Calculated properties

r2SCAN+rVV10 predicts that K(110) on SiC(10−10) (4H structure) (remark: this method failed its lab check) has a work of separation of 1.13 J/m2, a min(W_sep, 2γ_metal) of 0.26 J/m2 and a θ_c of 0 degrees.

DFT (r2SCAN) predicts that trigonal BaCa(OH)₂Cl₂ [P3m1, #156] has a nearest-neighbour bond length d(O–H) of 0.97 angstrom, a nearest-neighbour bond length d(Ca–O) of 2.46 angstrom, a nearest-neighbour bond length d(Ba–O) of 2.55 angstrom and a nearest-neighbour bond length d(H–Cl) of 2.80 angstrom.

DFT (r2SCAN) predicts that cubic Y₃InN [Pm3̄m, #221] has a formation energy per atom of -1.2 eV atom⁻¹.

HSE06 with spin–orbit coupling predicts that orthorhombic HgGeS [Pmmn, #59] has an undoped a-axis Seebeck coefficient at 300 K of -14 uV/K, an undoped a-axis Seebeck coefficient at 600 K of -27 uV/K, an undoped a-axis Seebeck coefficient at 900 K of -43 uV/K, an intrinsic Seebeck coefficient along the b axis at 300 K of 9 uV/K, an intrinsic Seebeck coefficient along the b axis at 600 K of 22 uV/K and an intrinsic Seebeck coefficient along the b axis at 900 K of 32 uV/K.

DFT (r2SCAN) gives cubic Na₄LiPu₃O₁₂ [Im3̄m, #229] a net magnetization of 0.1 μB/atom.

AFQMC on cohesion (with the RPA's size correction) predicts that CaGeN2 [I-42d] has an auxiliary-field QMC cohesive energy E_coh of 4.66 eV atom⁻¹ and a correlation fraction of the cohesive energy (E_coh^corr/E_coh) of 47 %.

DFT (r2SCAN) predicts that YPt2CuSi2 [P-3m1] has a compression modulus of 149 GPa.

DFT (r2SCAN) predicts that rhombohedral La₄PdAgAu₂ [R3̄m, #166] has a C_abs/V of a small sphere in water (400–700 nm) of 25 μm²/μm³ and a C_abs/V of a small sphere in water (700–1350 nm) of 8.5 μm²/μm³.

hybrid DFT (HSE06) gives La2Sn2O7 [Fd-3m] (-1.5% uniaxial strain along [110]) a calculated VBM–CBM gap of 4.5 eV. Measurements on unstrained La2Sn2O7 (pyrochlore, Fd-3m) find a band gap of 4.5 eV.

r2SCAN with spin–orbit coupling predicts that holes in K2AuBi [Cmcm] (remark: The undoped crystal's own electrons and holes change the coefficient by 10 μV/K or more up to 10¹⁸ per cm³ at 900 K, and the second set's often at heavier doping and lower temperature too. Those values hang on the gap, and on giving electrons and holes the same relaxation time. r2SCAN usually makes a gap too narrow. HSE06 gives these bands a gap of 1.28 eV) has a Seebeck coefficient at 300 K and a carrier concentration of 1e+18 cm⁻³ of 634 uV/K, a Seebeck coefficient at 300 K and a carrier concentration of 1e+19 cm⁻³ of 436 uV/K, a Seebeck coefficient at 300 K and a carrier concentration of 1e+20 cm⁻³ of 242 uV/K and a Seebeck coefficient at 300 K and a carrier concentration of 1e+21 cm⁻³ of 91 uV/K.

DFT (r2SCAN) gives Sr3RhSn2 [Pnma] a V_zz(Rh) of 5.24 ×10²¹ V/m² and a Rh quadrupolar asymmetry parameter η_Q of 0.51.

DFT (r2SCAN) gives rhombohedral Mg₄NiCu₂ [R3̄m, #166] a nearest-neighbour bond length d(Mg–Cu) of 2.57 angstrom and a nearest-neighbour bond length d(Mg–Ni) of 2.68 angstrom.

r2SCAN+rVV10 shifted to the HSE06 gap predicts that orthorhombic CsAuS [Cmcm, #63] has an a-axis refractive index at 589 nm of 2.01, an index of refraction along b at a wavelength of 589 nm of 2.28 and a refractive index n in the crystallographic c direction at λ = 589 nm of 2.43.

r2SCAN+rVV10 gives cubic YNiBi(110) grown on monoclinic ZrSe₃(001) a work of separation of 1.24 J/m2 and a minimum interfacial distance of 2.38 angstrom.

hybrid DFT (HSE06) predicts that monoclinic La₃Fe₄CmO₁₂ [Pm, #6] has a maximum magnitude of the sphere-integrated Cm moment of 6.44 Bohr magnetons and a size of the largest magnetic moment inside any iron atomic sphere of 3.98 Bohr magnetons.

DFT (r2SCAN) gives rhombohedral La₄InGa₂ [R3̄m, #166] an electronic DOS at the Fermi energy of 1.05 per eV per atom.